Computed values

Crystal, Space group, Case, Method, Linear thermal expansion at 300 K in dynamics under a potential corrected by DFT [10⁻⁶/K]
boron nitride (BN), #194, temperature: 1600, "PET-MAD corrected by r²SCAN, by classical dynamics at 300 K", 12.4